Calculated properties

Calculations on BaScZn2Ge2 (barium scandium zinc germanide) [P-3m1, #164] with DFT-PBEsol yield a conventional cell volume of 127.7 Å³ and a number of formula units Z of 1. Calculations on manganese monosilicide (MnSi) [Pm-3m, #221] with DFT (r2SCAN) yield a unit cell volume (Z = 1) of 21.16 Å³.